SrNiPtSi2 (I-4m2) by r2SCAN → spectral position of the reflectivity minimum 500 nm, reflectance R(λ_dip) 34 %